DFT results

CeFe₂Al₁₀ (Cmcm) by r²SCAN → states at the Fermi level per eV per atom of its element (Ce 5d) 0.24, states at the Fermi level per eV per atom of its element (Ce 4f) 1.25, states at the Fermi level per eV per atom of its element (Fe 3d) 0.34, states at the Fermi level per eV per atom of its element (Al 3p) 0.076
Ba₂CuZnFe₂F₁₄ (C2/c) by r2SCAN+U → electrons per atom (filled shells, Ba 5p) 6.0, band centre from the valence band top (filled shells, Ba 5p) -9.43 eV, electrons per atom (filled shells, Cu 3d) 9.1, band centre from the valence band top (filled shells, Cu 3d) -2.57 eV, electrons per atom (filled shells, Zn 3d) 10, band centre from the valence band top (filled shells, Zn 3d) -3.67 eV
Mg₃Pd₃Ga₂ (Cmcm) by r²SCAN → resistivity times mean free path along worst axis 20.5 ×10⁻¹⁶ Ω m²
cubic SrTiO₃(100) covered by brownmillerite Ba₂In₂O₅(100) by r2SCAN+rVV10 → shortest distance across 1.84 Å, interface dipole -0.720 eV
GeSiCSn (Cc), at 10 GPa by HSE → volume 16 Å³ per atom
CuMn₂S₄ (Fd-3m) by r²SCAN → density 4.14 g/cm³, energy above competing phases -42 meV/atom, cohesive energy 3.96 eV/atom, states at Fermi level 0.37 per eV per atom
rhombohedral LaAlO3 (R-3c), F on O's site next to interstitial H by HSE → net spin moment (charge +2) 0 μB, net spin moment (charge 0) 0 μB
NbNi2 (Fd-3m) by HSE (remark: doubtful: it includes the strain energy of another functional's geometry) → energy of formation 0.0 eV per atom
CeCo₃B₂ (P6/mmm) by vdW-DF3-opt2 → net moment 0.0 μB per atom
ScPd (Pm-3m), (211) surface by r²SCAN → surface energy 1.4 J/m²
KV₅S₈ (Cm), at 300 K by r²SCAN → median speed (heat carriers along the best direction) 2.2 km/s, median lifetime (heat carriers along the best direction) 6.3 ps
ZnIn₂GeO₆ (R3) by r²SCAN → electronic permittivity 4.30, ionic permittivity 10.5, refractive index 2.07, birefringence 0.054, reflectance below the gap 0.122, electronic polarisability 14.0 Å³ per formula unit
Ta₃Nb₂In (C2/m) by r²SCAN → energy of formation 0.0 eV per atom
ZrAuZn₃ (P2₁/m) by r²SCAN → elastic constant (C11) 193 GPa, elastic constant (C12) 88.8 GPa, elastic constant (C13) 95.1 GPa, elastic constant (C22) 199 GPa, elastic constant (C23) 110 GPa, elastic constant (C33) 141 GPa
fcc Cu(111) covered by cubic NiAl(111), fit 3 by r2SCAN+rVV10 → work of separation 3.42 J/m², shortest distance across 2.37 Å, contact potential -0.524 eV
Hf₄AlP (102) surface (P4/mcc) by r²SCAN → surface energy 2.2 J/m²